Task: estimate the r²SCAN result for monoclinic BiS$_3$Sb (space group P2$_1$/m) (remark: without LO-TO splitting).
Answer: highest zone-center phonon frequency 321 cm⁻¹

Task: estimate the DFT-LDA result for cubic GePtSn (space group F$\bar{4}$3m) (remark: without LO-TO splitting).
Answer: highest zone-center phonon frequency 161 cm⁻¹

Task: estimate the rev-vdW-DF2 result for delta-AuSn (space group P63/mmc) (+1% uniaxial strain along [0001], other dimensions held) (remark: without LO-TO splitting).
Answer: highest zone-center phonon frequency 144 cm⁻¹

Q: What does GGA-PBEsol give for C15 LaMg2 (space group Fd-3m) (remark: without LO-TO splitting)?
A: The highest zone-center phonon frequency is 303 cm⁻¹.

Task: estimate the r2SCAN+rVV10 result for tetragonal Ag$_2$H$_{12}$N$_4$O$_4$S (space group P$\bar{4}$2$_1$c) (remark: without LO-TO splitting).
Answer: highest zone-center phonon frequency 3456 cm⁻¹

Q: What does r2SCAN+U give for rhombohedral F$_{16}$Mn$_7$ (space group R$\bar{3}$) (remark: without LO-TO splitting)?
A: The highest zone-center phonon frequency is 581 cm⁻¹.

Q: What does r²SCAN give for triclinic ordered Ba$_{0.5}$Ca$_{0.5}$O$_2$ (space group P$\bar{1}$) (remark: without LO-TO splitting)?
A: The highest zone-center phonon frequency is 930 cm⁻¹.

Task: estimate the PET-OMat-S (machine-learned potential) result for rhombohedral Ge$_3$Si$_{11}$ (space group R3m) (+2.4% strain along [1$\bar{1}$00], no Poisson relaxation) (remark: without LO-TO splitting).
Answer: highest zone-center phonon frequency 483 cm⁻¹

Q: What does r²SCAN give for tetragonal Cs$_4$CuO$_2$RbTe (space group P4/mmm) (same cell size and shape as Cs$_4$RbCuO$_2$Se) (remark: without LO-TO splitting)?
A: The highest zone-center phonon frequency is 627 cm⁻¹.

Task: estimate the r²SCAN result for Ca4AsTe2Cl (space group I4/mmm) (remark: without LO-TO splitting).
Answer: highest zone-center phonon frequency 214 cm⁻¹

Task: estimate the r²SCAN result for Sr2TiPbO6 (space group Fm-3m) (on the lattice of Ba2TiPbO6) (remark: without LO-TO splitting).
Answer: highest zone-center phonon frequency 739 cm⁻¹

Q: What does GGA-PBEsol give for trigonal F$_6$GaNiTl (space group P312) (remark: without LO-TO splitting)?
A: The highest zone-center phonon frequency is 519 cm⁻¹.

Task: estimate the r2SCAN+rVV10 result for monoclinic GeHgSe (space group C2/m) (remark: has imaginary modes; without LO-TO splitting).
Answer: highest zone-center phonon frequency 231 cm⁻¹

Task: estimate the SevenNet-l3i5 (machine-learned potential) result for Re5In (space group Cmmm) (remark: without LO-TO splitting).
Answer: highest zone-center phonon frequency 182 cm⁻¹

Task: estimate the r²SCAN result for cubic F$_6$O$_6$Sb$_4$Zn$_3$ (space group I$\bar{4}$3m) (remark: has imaginary modes; without LO-TO splitting).
Answer: highest zone-center phonon frequency 718 cm⁻¹

Task: estimate the HSE result for cubic ordered Mg$_{0.75}$Hg$_{0.25}$Te (space group P$\bar{4}$3m) (under 2 GPa) (remark: without LO-TO splitting).
Answer: highest zone-center phonon frequency 282 cm⁻¹